Formula	Space group	Theory	Remark	K/G	Compressional wave velocity [km/s]	Sound velocity v_T (shear mode) [km/s]	Mean sound velocity v_m [km/s]	θ_Debye [K]	Minimum lattice thermal conductivity κ_min [W m-1 K-1]
Mn5Ga3	Cmmm	r²SCAN	metallic, and in good metals electrons carry most of the heat	1.42	4.61	2.78	3.07	378	0.97
triclinic KNb2Cl11	#2	r2SCAN+rVV10	-	2.50	2.70	1.38	1.55	155	0.34
orthorhombic La5Ge2C2	#55	r²SCAN	metallic, and in good metals electrons carry most of the heat	1.94	3.98	2.20	2.45	247	0.53
tetragonal La4SbSe3	#139	r2SCAN+rVV10	metallic, and in good metals electrons carry most of the heat	1.93	4.31	2.39	2.66	255	0.53
InSb2Se4Br	C2/m	r2SCAN+rVV10	-	1.92	3.06	1.70	1.89	186	0.39
Sc4Ir2Ga	R-3m	r²SCAN	metallic, and in good metals electrons carry most of the heat	2.99	4.69	2.25	2.53	282	0.72
orthorhombic NaAuO2	#63	r²SCAN	-	2.83	3.22	1.58	1.77	215	0.59
NiAuF6	R-3	r2SCAN+U	-	1.53	3.49	2.06	2.28	293	0.78
monoclinic Sr2Fe2P2N	#12	r²SCAN	-	1.50	5.28	3.13	3.47	391	0.92
monoclinic Ca3Au4Ga7	#12	r²SCAN	metallic, and in good metals electrons carry most of the heat	2.69	3.69	1.84	2.06	228	0.56
tetragonal YPdCuGa2	#119	r²SCAN	metallic, and in good metals electrons carry most of the heat	3.69	4.42	1.97	2.22	254	0.69
Sr2CaPt	Pnma	r²SCAN	metallic, and in good metals electrons carry most of the heat	2.15	2.97	1.59	1.78	161	0.32
monoclinic C5H6OS2	#14	r2SCAN+rVV10	-	2.26	3.44	1.81	2.03	273	0.80
AlB2-type TbB2	-	r²SCAN	metallic, and in good metals electrons carry most of the heat	1.10	6.76	4.33	4.76	614	1.6
tetragonal Ni8Sb	#139	r²SCAN	metallic, and in good metals electrons carry most of the heat	2.40	5.70	2.95	3.30	437	1.3
orthorhombic Mo2O3F	#63	r2SCAN+U	metallic, and in good metals electrons carry most of the heat	2.84	6.99	3.42	3.84	496	1.4